DFT results

Formula & Symmetry & Theory & Interband ε2 (3 eV) & Interband ε2 (5 eV) \\
\hline
In$_{8}$Mg$_{4}$Sr & I4/mmm & DFT (r2SCAN) & 8.7 & 1.7 \\
Co3Ir & P63/mmc & DFT (r2SCAN) & 19 & 6.5 \\